DFT results

Within r²SCAN+U shifted to the HSE06 gap, Li3Mn3Ti2O10 [P-1] is found to have a refractive index at 589 nm (at 38° from a) of 2.10, a refractive index at 589 nm (at 22° from c) of 2.18 and a refractive index at 589 nm (at 19° from b) of 2.34.
sodium tetrahydroxocuprate [#33] was studied in r²SCAN shifted to the HSE06 gap, where its refractive index at 589 nm (along a) equals 1.66, its refractive index at 589 nm (along b) equals 1.66 and its refractive index at 589 nm (along c) equals 1.65.
BaCuAs₂O₇ [#14] was studied in r²SCAN shifted to the HSE06 gap, where its refractive index at 589 nm (nearly perpendicular to the bc plane) equals 1.72, its refractive index at 589 nm (along b) equals 1.77 and its refractive index at 589 nm (at 4° from c) equals 1.77.
Within r²SCAN+rVV10 shifted to the HSE06 gap, HgGeSe [#31] is found to have a refractive index at 589 nm (along a) of 4.87, a refractive index at 589 nm (along b) of 5.33 and a refractive index at 589 nm (along c) of 5.31.
Within r²SCAN shifted to the HSE06 gap, Eu₂(CN₂)F₂ [#164] is found to have a refractive index at 589 nm (across c) of 1.95 and a refractive index at 589 nm (along c) of 2.21.
Na₃NiGa₂O₆ [#12] was studied in r²SCAN+U shifted to the HSE06 gap, where its refractive index at 589 nm (at 27° from c) equals 1.88, its refractive index at 589 nm (at 5° from b) equals 2.03 and its refractive index at 589 nm (at 11° from a) equals 2.29.
BaMgBiF [#129] was studied in r²SCAN shifted to the HSE06 gap with spin–orbit coupling, where its refractive index at 589 nm (across c) equals 3.56 and its refractive index at 589 nm (along c) equals 3.16.
Rb₂AuBr₅ [#107] was studied in r²SCAN+rVV10 shifted to the HSE06 gap, where its refractive index at 589 nm (across c) equals 1.34 and its refractive index at 589 nm (along c) equals 1.91.
Ca₂LaRuO₆ [#2] was studied in r²SCAN shifted to the HSE06 gap, where its refractive index at 589 nm (at 36° from c) equals 2.27, its refractive index at 589 nm (at 50° from a) equals 2.31 and its refractive index at 589 nm (at 38° from b) equals 2.35.
Sr₂ZnP₂ [#72] was studied in r²SCAN+rVV10 shifted to the HSE06 gap, where its refractive index at 589 nm (along a) equals 3.15, its refractive index at 589 nm (along b) equals 3.26 and its refractive index at 589 nm (along c) equals 3.38.
Within r²SCAN+rVV10 shifted to the HSE06 gap, C₁₂H₉Cl₂N₅OZn₂ [#15] is found to have a refractive index at 589 nm (at 29° from a) of 1.72, a refractive index at 589 nm (along b) of 1.80 and a refractive index at 589 nm (at 15° from c) of 2.00.
La(OH)2I [P21/m] was studied in r²SCAN shifted to the HSE06 gap, where its refractive index at 589 nm (nearly perpendicular to the bc plane) equals 2.02, its refractive index at 589 nm (along b) equals 2.06 and its refractive index at 589 nm (at 4° from c) equals 2.09.